Calculated properties

| Compound | Symmetry | Case | Theory | Result |
|---|---|---|---|---|
| FeSb2F8 | P-1 | - | r²SCAN+U+rVV10 | Δa/a (%) per 1% ΔV/V 0.41; percentage b-axis strain at 1% volumetric strain 0.98; percentage lattice strain Δc/c at 1% volume dilatation -0.30 |
| tetragonal BaPdSnGe2 | I4mm | Mössbauer hyperfine parameters of 119Sn | r²SCAN | isomeric shift of Sn referred to CaSnO3 or SnO2 2.11 mm/s; QS(Sn) 0.55 mm/s; EFG Vzz (Sn) -6.66 ×10²¹ V/m²; EFG asymmetry (Sn) 0.00 |